P63/mmc La(0001) on Fd-3m PrPt2(111) by r²SCAN+rVV10 -> interfacial work of separation 2.74 J/m², shortest film–substrate distance 2.75 Å, ΔΦ (film relative to the substrate) -0.57 eV
cubic BAs(111)A/zircon-type HfSiO₄(100) stack, lattice match 2 by r²SCAN+rVV10 -> interfacial work of separation 1.50 J/m², shortest film–substrate distance 1.48 Å, interface dipole 0.239 eV
tetragonal MgF₂(110)/tetragonal CdGeAs₂(101) stack by r²SCAN+rVV10 -> interfacial work of separation 0.39 J/m², shortest film–substrate distance 2.39 Å, interface dipole -0.02 eV
orthorhombic Si₂CN₄(100)/cubic Th₃P₄(110) stack by r²SCAN+rVV10 -> interfacial work of separation 1.34 J/m², shortest film–substrate distance 2.18 Å, interface dipole 1.18 eV
P63/mmc InGaO3(0001) on P-3m1 ZrSe2(0001) by r²SCAN+rVV10 -> interfacial work of separation 0.239 J/m², shortest film–substrate distance 3.16 Å, interface dipole 0.184 eV
cubic CaSe(100)/half-Heusler LiAlSi(100) stack by r²SCAN+rVV10 -> interfacial work of separation 1.25 J/m², shortest film–substrate distance 2.48 Å, interface dipole -1.33 eV
body-centered tetragonal In(101)/trigonal La₂O₃(0001) stack by r²SCAN+rVV10 (remark: this method failed a lab check: work of separation) -> interfacial work of separation 0.55 J/m²
Pm-3n W(100) on F-43m AlP(110) by r²SCAN+rVV10 (remark: this method failed a lab check: work of separation) -> interfacial work of separation 3.01 J/m²
α-SeO₂(100)/zircon-type ZrSiO₄(110) stack by r²SCAN+rVV10 -> interfacial work of separation 0.480 J/m², shortest film–substrate distance 2.30 Å, interface dipole -0.289 eV
cubic MgTe₂(110)/tetragonal CuGaSe₂(110) stack by r²SCAN+rVV10 -> interfacial work of separation 0.459 J/m², shortest film–substrate distance 2.60 Å, interface dipole -0.234 eV
Pnma MoO3(100) on Pnma YCuS2(100), fit 2 by r²SCAN+rVV10 -> interfacial work of separation 0.552 J/m², shortest film–substrate distance 2.28 Å, interface dipole 0.845 eV
Fm-3m MgO(100) on R-3m Cs2O(0001), fit 2 by r²SCAN+rVV10 -> interfacial work of separation 0.259 J/m², shortest film–substrate distance 3.60 Å, interface dipole 0.199 eV
cubic BaO(100)/tetragonal BaCu₂O₂(001) stack by r²SCAN+rVV10 -> interfacial work of separation 1.61 J/m², shortest film–substrate distance 1.88 Å, interface dipole -0.91 eV
cubic NbO(110)/zircon-type ZrSiO₄(100) stack by r²SCAN+rVV10 (remark: this method failed a lab check: work of separation) -> interfacial work of separation 1.27 J/m²
trigonal PtSe₂(0001)/chalcopyrite AgGaTe₂(101) stack by r²SCAN+rVV10 (remark: this method failed a lab check: work of separation) -> interfacial work of separation 0.25 J/m²
bcc Ta(110)/rhombohedral RbTmS₂(101̄4) stack by r²SCAN+rVV10 (remark: this method failed a lab check: work of separation) -> interfacial work of separation 1.27 J/m²